Computed values

BiPt8 (No. 12)
functional: r²SCAN
volume of the conventional unit cell (18 atoms): 293.8 Å³

SnK2Te5 (No. 140)
functional: r²SCAN
unit cell volume: 1335 Å³
number of formula units Z: 4